Calculated properties

HSE06 with r2SCAN's spin-orbit shift gives monolayer ZrSSe stacked on monolayer WTeS a theoretical band gap E_g of WTeS of 1.65 eV and a theoretical band gap E_g of ZrSSe of 1.38 eV.